orthorhombic Pd<sub>2</sub>Ni<sub>2</sub>Si (space group Cmmm) / PBEsol+DMFT / largest lasting magnetic moment of any d shell in the paramagnetic regime: 0.132 μ_B / largest instantaneous d-shell moment m<sub>inst</sub>: 0.988 μ_B / quasiparticle mass enhancement factor m*/m<sub>b</sub>: 1.472
tetragonal Ir<sub>2</sub>TaMg (space group I4/mmm) / r²SCAN / second-order elastic constant C<sub>11</sub>: 361 GPa / second-order elastic constant C<sub>12</sub>: 177 GPa / second-order elastic constant C<sub>13</sub>: 176 GPa / second-order elastic constant C<sub>33</sub>: 392 GPa / second-order elastic constant C<sub>44</sub>: 132 GPa / second-order elastic constant C<sub>66</sub>: 169 GPa